1. monoclinic Ca1 Li1 S3 Y1 (C2/m, no. 12): r2SCAN shifted to the HSE06 gap n_∞ 2.28, optical dielectric constant 5.20, n at 589 nm 2.40, zero-frequency electronic birefringence Δn(0) 0.040, birefringence at 589 nm 0.047, optical absorption edge at 1 μm⁻¹ (direct transitions only) 3.28 eV
2. melt-quenched amorphous Al27.7Ba17.7O45.3N9.3: r2SCAN+rVV10 (remark: a learned potential made the glass; this method failed its lab check; its conductivities tend to be low) thermal conductivity (Allen-Feldman, 100 K) 0.329 W/(m·K), thermal conductivity (Allen-Feldman, 150 K) 0.458 W/(m·K), thermal conductivity (Allen-Feldman, 200 K) 0.550 W/(m·K), thermal conductivity (Allen-Feldman, 250 K) 0.615 W/(m·K), thermal conductivity (Allen-Feldman, 400 K) 0.720 W/(m·K), thermal conductivity (Allen-Feldman, 500 K) 0.753 W/(m·K)
3. monoclinic C3 Si3 Ta2 Ti4 (C2/c, no. 15): r2SCAN meta-GGA 3d-projected local density of states at the Fermi level per eV per titanium atom 0.59, 5d-projected local density of states at the Fermi level per eV per tantalum atom 0.47, 3p-projected local density of states at the Fermi level per eV per silicon atom 0.17, 2p-projected local density of states at the Fermi level per eV per carbon atom 0.054
4. Sr2FeUO6 (P21/c): r2SCAN+U magnetization 0.00 T, energy change from FM to the most stable non-FM ordering -1 meV per magnetic atom
5. CaLaPtCu (Amm2): r2SCAN meta-GGA ρλ along the worst axis 29.9 ×10⁻¹⁶ Ω m²
6. rhombohedral Au4 Cu1 In2 Sr1 (R-3m, no. 166): r2SCAN meta-GGA In 5p electron count per atom (filled states) 2.5, centroid of the occupied In 5p PDOS (E_F = 0) -3.33 eV
7. (0001)-oriented hexagonal C1 Cd1 Ti2 surface (P63/mmc, no. 194): r2SCAN meta-GGA γ_surf 1.60 J/m2
8. ScGa2Ge (P4/mmm): r2SCAN meta-GGA bare conduction-electron plasma energy E_p 7.19 eV, minimum unscreened ħω_p over polarizations 7.12 eV, first (lowest) plasmon energy 15.14 eV, negative of the ratio of the real to the imaginary part of the permittivity at 633 nm 0.43, solar absorptivity of the opaque material 26 %, VLT (10 nm film) 14 %
9. monoclinic B1 F13 Sn5 (P21/c, no. 14), Ge incorporated on the B sublattice: r2SCAN+rVV10 with HSE06 band edges no. of unpaired e⁻ (charge +1) 0.00, no. of unpaired e⁻ (charge 0) 1, no. of unpaired e⁻ (charge -1) 0.00
10. monoclinic Cs2 Hg1 O4 Pb1 (C2, no. 5): HSE06 hybrid DFT calculated band-gap energy 2.62 eV
11. tetragonal Ba3 Cd2 F4 Sb2 (I4/mmm, no. 139): r2SCAN+rVV10 shear modulus 26 GPa, Young's modulus 66 GPa
12. Zr5Sn2C3 (R-3m): r2SCAN meta-GGA formation energy from the elements -0.92 eV per atom